hybrid DFT (HSE06) run on CsCu₃TiSe₄ in #11 finished: highest vibration at Γ, without the longitudinal shift, in HSE06 = 379 cm⁻¹, scattering efficiency of the strongest Raman line between 150 and 450 cm⁻¹ in HSE06 = 1177.2 10⁻⁹ per cm and steradian, scattering efficiency of all the Raman lines between 150 and 450 cm⁻¹, longitudinal ones aside, in HSE06 = 2137.5 10⁻⁹ per cm and steradian, share of the strongest Raman line between 150 and 450 cm⁻¹ in the spectrum's area, in HSE06 = 30 %, strongest Raman line between 150 and 450 cm⁻¹ in HSE06 = 221 cm⁻¹